monoclinic Ca2(C2O4)Cl2·2H2O (C2/m, #12), substitutional F on the O site, site 4h at 0 0.19 0.5
functional: hybrid DFT (HSE06)
transition level above valence band (+1/-1): 3.24 eV
transition level below conduction band (+1/-1): 2.02 eV

HfS2 (Fd-3m), interstitial H
functional: hybrid DFT (HSE06)
transition level above valence band (+1/0): 1.43 eV
transition level below conduction band (+1/0): 0.00 eV

Zn3In2Se6 (R3), Se on Zn's site
functional: r2SCAN+rVV10 with HSE06 band edges
remark: further charges may be stable
transition level above valence band (+2/+1): 0.10 eV
transition level below conduction band (+2/+1): 1.78 eV
transition level above valence band (+1/0): 0.45 eV
transition level below conduction band (+1/0): 1.44 eV
transition level above valence band (0/-2): 1.55 eV
transition level below conduction band (0/-2): 0.34 eV

gallium arsenide, vacancy on the Ga sublattice
functional: DFT (r2SCAN)
remark: v_Ga can rearrange into a lower defect
transition level above valence band (-1/-2): 0.35 eV
transition level above valence band (-2/-3): 0.54 eV

Sr2AlGeP (P21/m), La on Sr's site, site 2e at 0.23 0.25 0.96
functional: hybrid DFT (HSE06)
transition level above valence band (+1/0): 0.67 eV
transition level below conduction band (+1/0): 0.02 eV

wurtzite-stannite copper cadmium germanium sulfide, substitutional Al on the Ge site
functional: r2SCAN with HSE06 band edges
transition level above valence band (0/-1): 0.09 eV
transition level below conduction band (0/-1): 1.59 eV

orthorhombic calcium orthostannate (Pbam, #55), Ca antisite on the Sn site
functional: hybrid DFT (HSE06)
transition level above valence band (-1/-2): 1.60 eV
transition level below conduction band (-1/-2): 2.93 eV

cubic SrTiO3 (Pm-3m), Ru on Sr's site
functional: DD-RSH-CAM
remark: further charges may be stable; The perfect crystal gains by a distortion that a defect or a carrier set off in the larger supercell, so it is probably unstable at 0 K, and these numbers are for the undistorted form
transition level above valence band (+4/+3): 0.68 eV
transition level below conduction band (+4/+3): 3.58 eV
transition level above valence band (+3/+2): 0.83 eV
transition level below conduction band (+3/+2): 3.43 eV
transition level above valence band (+2/+1): 1.96 eV
transition level below conduction band (+2/+1): 2.30 eV